DFT results

DFT-r2SCAN run on Zn4Rh5Co in P4/mmm, no. 123 finished: Drude plasma energy ħΩ_p = 5.11 eV, rms electron group velocity at EF = 5.34 ×10⁵ m/s, figure of merit ρ0λ = 10.8 ×10⁻¹⁶ Ω m², lowest plasma frequency ωp = 2.59 eV, largest principal value of ωp = 5.99 eV, best-axis ρλ = 7.92 ×10⁻¹⁶ Ω m²
DFT-r2SCAN run on VRh2Pd in P4/mmm finished: Drude plasma energy ħΩ_p = 4.87 eV, rms electron group velocity at EF = 3.64 ×10⁵ m/s, figure of merit ρ0λ = 8.37 ×10⁻¹⁶ Ω m², lowest plasma frequency ωp = 4.74 eV, largest principal value of ωp = 5.13 eV, best-axis ρλ = 7.59 ×10⁻¹⁶ Ω m²